compound & space group & theory & remark & magnetic moment [μB/formula unit] \\
\hline
Zr$_{10}$Al$_{3}$Sb$_{3}$ & No. 189 & PBEsol & - & 0.00 \\
Cu$_{8}$RuV$_{7}$O$_{32}$ & No. 35 & r2SCAN+U+rVV10 & the magnetic order is undecided & 3.00 \\
Ba3Gd2Se6 & I4/mmm & DD-PBE0 & another spin order may be lower & 14.00 \\
Fe6In2SnPb3 & Imm2 & HSE12 & not the ground state & 16.92 \\